monoclinic InSe₅Y₆ (C2/m) was studied in r2SCAN+rVV10, where its unscreened plasma energy of free electrons equals 4.00 eV, its least unscreened plasma energy over polarisations equals 3.82 eV, its lowest plasmon equals 12.07 eV, its sunlight absorbed by an opaque piece equals 53 %, its daylight through a 10 nm film equals 44 % and its width of hyperbolic range equals 0.00 eV.
Within r²SCAN, Ta2MoW5 (P-4m2) is found to have a volume of 16 Å³ per atom.
the ZrCl₂(0001)/cubic CsPbBr₃(100) interface, coincidence cell 2 was studied in r2SCAN+rVV10 with HSE06 band edges, where its valence offset (film less substrate) equals 0.364 eV and its conduction offset (film less substrate) equals 0.710 eV.
monoclinic Cl₆KRb₂Sb (P2₁/c) was studied in r2SCAN+rVV10, where its energy above hull equals 15 meV/atom, its cohesive energy equals 3.17 eV/atom, its density equals 2.84 g/cm³ and its formation energy with spin-orbit coupling equals -1.839 eV/atom.
trigonal B₂NaO₆Rb₃ (P3̄m1) was studied in r²SCAN, where its mean Bader basin volume (Rb) equals 26.4 Å³, its mean Bader basin volume (Na) equals 9.0 Å³, its mean Bader basin volume (B) equals 1.6 Å³ and its mean Bader basin volume (O) equals 19.1 Å³.
Zn2Ga2Al3 (C2/m) was studied in r²SCAN, where its electrons per atom (filled shells, Zn 3d) equals 9.9, its band centre from the Fermi level (filled shells, Zn 3d) equals -7.98 eV, its electrons per atom (filled shells, Ga 4s) equals 1.3, its band centre from the Fermi level (filled shells, Ga 4s) equals -5.84 eV, its electrons per atom (filled shells, Ga 4p) equals 2.3 and its band centre from the Fermi level (filled shells, Ga 4p) equals -4.39 eV.
LaScO3/KTaO3 on LaAl0.5Lu0.5O3(001) was studied in a dielectric-dependent hybrid + SOC, where its hole barrier from the first layer into the second equals 0.122 eV, its calculated first layer's gap equals 6.201 eV and its calculated second layer's gap equals 3.777 eV.
Within GGA-PBEsol, monoclinic AuTa (P2₁/m) (same cell size and shape as VAu) is found to have a lowest optical phonon at the zone centre (negative if imaginary) of 75.19 cm⁻¹.
Within r²SCAN, cubic AlAu₂Cu (Fm3̄m) is found to have a states at the Fermi level of 0.25 per eV per atom.
Within HSE06 + SOC, monoclinic CuInMo₂O₈ (C2/c) is found to have a undoped conductivity over relaxation time (600 K) of 0.00013 ×10¹⁸ per Ω m s and a undoped conductivity over relaxation time (900 K) of 0.0091 ×10¹⁸ per Ω m s.
Within r²SCAN, CuAg6Zn5 (Immm) is found to have a states at the Fermi level per eV per atom of its element (Cu 3d) of 0.073, a states at the Fermi level per eV per atom of its element (Ag 4d) of 0.039 and a states at the Fermi level per eV per atom of its element (Zn 3d) of 0.005.
spinel CoFe₂O₄ was studied in r2SCAN+U, where its field gradient Vzz (Co) equals 0.00 ×10²¹ V/m², its field gradient Vzz (Fe) equals -1.42 ×10²¹ V/m², its field gradient's asymmetry (Fe) equals 0.00, its field gradient Vzz (O) equals 2.45 ×10²¹ V/m², its field gradient's asymmetry (O) equals 0.00 and its quadrupole coupling size (O) equals 1.51 MHz.